DFT results

crystal & symmetry & method & remark & result \\
\hline
tetragonal LaOCl & P4/nmm & DFT-r2SCAN & - & volume of the unit cell (6 atoms) 117.8 Å³; volume per atom 19.64 Å³ \\
chalcopyrite AgFeSe2 & - & r2SCAN0 & - & volume of the unit cell 392.3 Å³; number of atoms in the cell 16 \\
hexagonal Zr5Pb3Sb & P6_3/mcm, hexagonal & DFT-r2SCAN & - & volume of the unit cell (18 atoms) 416.2 Å³; volume per atom 23.12 Å³ \\
rhombohedral V5Si & R-3m, rhombohedral & DFT-PBEsol & - & volume of the unit cell (hexagonal axes, 18 atoms) 234.8 Å³ \\
trigonal Pb2SSe & P3m1, trigonal & TPSS & - & volume of the unit cell (4 atoms) 138.7 Å³; volume per atom 34.67 Å³ \\
Au2UTe6 & C2/m & r2SCAN+rVV10 & - & volume of the unit cell (Z = 4) 999.4 Å³ \\
hexagonal LiLa4Y & P6_3/mmc, hexagonal & DFT-r2SCAN & - & volume of the unit cell 426.6 Å³; number of formula units Z 2 \\
trigonal AlBP2 & P-3m1, trigonal & PBE+D3(BJ) & doubtful: the cell's symmetry or starting geometry may have kept it from a lower structure & volume of the unit cell (8 atoms) 120.1 Å³ \\
Pb2SeTe & R-3m & DFT-PBEsol & - & volume of the unit cell (hexagonal axes) 369.7 Å³; number of atoms in the cell 12 \\
orthorhombic Al4P3As & Amm2, orthorhombic & DFT-r2SCAN & - & volume of the unit cell (16 atoms) 337.8 Å³ \\
orthorhombic Ba2MgZrSe5 & Cmc2_1, orthorhombic & r2SCAN+rVV10 & - & volume of the unit cell 1023 Å³; number of atoms in the cell 36 \\
cinnabar-type CdTe & - & Stillinger-Weber (force field) & - & volume of the unit cell (Z = 3) 195.0 Å³; volume per atom 32.50 Å³ \\
orthorhombic MoOF2 & Imma, orthorhombic & r2SCAN+U & - & volume of the unit cell (32 atoms) 522.6 Å³; volume per atom 16.33 Å³ \\
triclinic W4Mo & P-1, triclinic & optB86b-vdW & - & volume of the unit cell 78.86 Å³; number of atoms in the cell 5; volume per atom 15.77 Å³ \\
HfOsIrAl & F-43m & rSCAN & - & volume of the unit cell (16 atoms) 246.1 Å³; volume per atom 15.38 Å³ \\
cubic Au3NbSe4 & P-43m, cubic & DFT-r2SCAN & - & volume of the unit cell 222.7 Å³; number of formula units Z 1 \\